Simulation summary

GdCu<sub>2</sub> [Imma] (biaxial ε<sub>∥</sub> = +3%, (001) plane) was studied in PBEsol, where its first-shell Cu bond distance (max.) equals 3.187 angstrom and its out-of-plane strain ε<sub>⊥</sub> for the (001) orientation equals -3.222 %. Sr<sub>2</sub>CuF<sub>6</sub> [Cmce] was studied in r²SCAN, where its first-shell Cu bond distance (max.) equals 1.893 angstrom.